Calculated properties

Within DFT (r2SCAN), the point defect Ge_Bi (next to 1 Sb and 5 Se) in Bi3SbSe3 (P2_1/m) (on 1 of 12 sublattice sites) is found to have a substitution energy E_sub of 0.94 eV. Within MS1, the point defect Ru_Al in B8 AlP (on 1 of 18 sublattice sites) (remark: doubtful: it includes the strain energy of another functional's geometry) is found to have a substitution energy E_sub of 0.32 eV. Within BEEF-vdW, Al substituting for Sn in Cd3SnTe4 (I-42m) (1 in 4) (remark: doubtful: it includes the strain energy of another functional's geometry) is found to have a substitution energy E_sub of 0.03 eV. Within MS-B86bl, the point defect P_Sb in SbTe5 (P2/m) (on 1 of 4 sublattice sites) (remark: doubtful: it includes the strain energy of another functional's geometry) is found to have a substitution energy E_sub of 0.85 eV. Sb substituting for Se (site 1 of 2) in Li2BaSiSSe3 (Cm) (1 in 12) was studied in AM05 (remark: doubtful: it includes the strain energy of another functional's geometry), where its substitution energy E_sub equals 2.92 eV. The point defect Mg_Ag in Y2Pd5Ag (I4/mmm) (on 1 of 4 sublattice sites) was studied in hybrid DFT (HSE06) (remark: doubtful: it includes the strain energy of another functional's geometry), where its substitution energy E_sub equals -0.09 eV. The point defect Au_Pt in L12 Pt3Al (on 1 of 24 sublattice sites) was studied in DFT-PBEsol, where its substitution energy E_sub equals 0.58 eV. Within DFT-PBEsol, the point defect Ge_Al (next to 6 Al, 3 Mo and 3 Nb) in NbMo3Al2C2 (P3m1) (on 1 of 8 sublattice sites) is found to have a substitution energy E_sub of 0.32 eV. Within hybrid DFT (HSE06), the point defect Br_Te (site 4 of 4) in Sn4AsTe7 (P-3m1) (on 1 of 21 sublattice sites) (remark: doubtful: it includes the strain energy of another functional's geometry) is found to have a substitution energy E_sub of -0.80 eV. The point defect Pd_Pt in Nb2Mn3Pt (P6_3/mmc) (on 1 of 6 sublattice sites) was studied in DFT-PBEsol, where its substitution energy E_sub equals 0.95 eV. The point defect Cr_W (next to 6 Te) in ordered W0.5Mo0.5S0.25Te1.75 (P3m1) (on 1 of 6 sublattice sites) was studied in hybrid DFT (HSE06) (remark: doubtful: it includes the strain energy of another functional's geometry), where its substitution energy E_sub equals 1.36 eV. The point defect Cl_Te in ScSbTe (I4/mmm) (on 1 of 10 sublattice sites) was studied in hybrid DFT (HSE06) (remark: doubtful), where its substitution energy E_sub equals -0.80 eV. Within DFT-PBEsol, the point defect Ga_Sn in Mg2SnZnO4 (Pm) (on 1 of 4 sublattice sites) is found to have a substitution energy E_sub of -0.11 eV. Sb substituting for Ni in Ni2B (I4/mcm) (1 in 16) was studied in PET-OMat-S (machine-learned potential), where its substitution energy E_sub equals 2.68 eV. Within hybrid DFT (HSE06), the point defect Cr_W in orthorhombic WP2 (on 1 of 12 sublattice sites) (remark: doubtful: it includes the strain energy of another functional's geometry) is found to have a substitution energy E_sub of 1.10 eV. The point defect Hf_Y in YRhZn4 (F-43m) (on 1 of 4 sublattice sites) was studied in DFT (LDA) (remark: doubtful: it includes the strain energy of another functional's geometry), where its substitution energy E_sub equals 1.01 eV. Within SevenNet-l3i5 (machine-learned potential), Pd substituting for Cu in Co2AgCu (I4/mmm) (1 in 9) is found to have a substitution energy E_sub of -0.45 eV. Within MACE-MPA-0 (machine-learned potential), the point defect Ru_Co in MnCoGe (P6_3/mmc) (on 1 of 12 sublattice sites) is found to have a substitution energy E_sub of 0.40 eV. Within DFT (r2SCAN), the point defect In_Cd (site 3 of 3) in Rb2Cd5As4 (Cmcm) (on 1 of 20 sublattice sites) is found to have a substitution energy E_sub of 0.40 eV. The point defect Hf_Sc in ScZrRh2 (P4/mmm) (on 1 of 8 sublattice sites) was studied in PET-OMAD-S (machine-learned potential), where its substitution energy E_sub equals 0.32 eV. Within hybrid DFT (HSE06), the point defect As_Te in ordered Mg0.5Cd0.5S0.75Te0.25 (R3m) (on 1 of 4 sublattice sites) (remark: doubtful: it includes the strain energy of another functional's geometry) is found to have a substitution energy E_sub of 1.85 eV. Within hybrid DFT (HSE06), the point defect Zn_Mg in Ba2MgAu (R3m) (on 1 of 7 sublattice sites) is found to have a substitution energy E_sub of -0.23 eV. Within optPBE-vdW, the point defect As_Sn in stannite-type Cu2ZnSnS4 (on 1 of 4 sublattice sites) (remark: doubtful: it includes the strain energy of another functional's geometry) is found to have a substitution energy E_sub of 1.40 eV. Within DFT (r2SCAN), the point defect Sb_S in CrAg3S4 (I-42m) (on 1 of 16 sublattice sites) (remark: doubtful: it includes the strain energy of another functional's geometry) is found to have a substitution energy E_sub of 1.44 eV.